Q: What does r2SCAN+rVV10 give for K2TiSb2S6 [#12]?
A: The electron band mass is 3.30 m0.

Task: estimate the DFT (r2SCAN) result for TeO2 [#46].
Answer: electron band mass 0.62 m0

Task: estimate the DFT (r2SCAN) result for LiAlSi2O6 [P21/c].
Answer: electron band mass 0.48 m0

Task: estimate the DFT (r2SCAN) result for PbRuTeO6 [#149].
Answer: electron band mass 25.00 m0

Task: estimate the r2SCAN+rVV10 result for C8H10CuNS [R3].
Answer: electron band mass 2.40 m0

Task: estimate the DFT (r2SCAN) result for GeTiN2O [#107].
Answer: electron band mass 0.28 m0

Q: What does r2SCAN+rVV10 give for Rb4K2BiAs [P-6m2]?
A: The electron band mass is 0.14 m0.

Task: estimate the r2SCAN+U result for NiMoF6 [#148].
Answer: electron band mass 30.00 m0

Task: estimate the PBEsol+D3(BJ) result for C12H8N2O4 [P-1] (at 2 GPa).
Answer: electron band mass 0.91 m0

Q: What does DFT-PBEsol give for Pb6CdSe7 [#139]?
A: The electron band mass is 0.15 m0.

Task: estimate the WC result for K2NaIrH6 [#225].
Answer: electron band mass 0.47 m0

Task: estimate the hybrid DFT (HSE06) result for SrRuHgH6 [#160] (remark: doubtful).
Answer: electron band mass 1.85 m0

Q: What does rVV10 give for C5FeS5 [#15]?
A: The electron band mass is 2.83 m0.

Q: What does DFT (r2SCAN) give for Nd3Si2S8Br [#15]?
A: The electron band mass is 1.70 m0.

Task: estimate the DFT (r2SCAN) result for RbEr(SO4)2 [#147].
Answer: electron band mass 0.58 m0

Q: What does DFT-PBEsol give for Ba3As6N8O6 [#147]?
A: The electron band mass is 0.41 m0.

Task: estimate the r2SCAN+rVV10 result for Rb2NbI5Br [I4mm].
Answer: electron band mass 1.10 m0

Q: What does r2SCAN+U give for LiVF4 [#14]?
A: The electron band mass is 33.00 m0.

Task: estimate the r2SCAN+rVV10 result for C12H12CdCl2N4 [#2].
Answer: electron band mass 3.20 m0

Q: What does hybrid DFT (HSE06) give for Cs4Pb4I3Cl9 [Pm] (+3% biaxial strain in the (100) plane, other dimensions held)?
A: The electron band mass is 0.86 m0.

Q: What does DFT-PBEsol give for Fr3Cs2AgSbP [#160]?
A: The electron band mass is 0.16 m0.

Q: What does DFT (r2SCAN) give for VO2F [#1]?
A: The electron band mass is 2.70 m0.

Task: estimate the r2SCAN+rVV10 result for C4H14F5InN2 [#72].
Answer: electron band mass 1.30 m0

Task: estimate the r2SCAN+U result for Mg2FeO2(BO3) ludwigite.
Answer: electron band mass 2.60 m0